First-principles data

| formula | symmetry | theory | computed band gap [eV] |
|---|---|---|---|
| K₂NaCl₃ | P3̄m1 | DFT-HSE06 | 6.52 |
| Ga₂AlP₂As | P3m1 | DFT-PBEsol | 1.20 |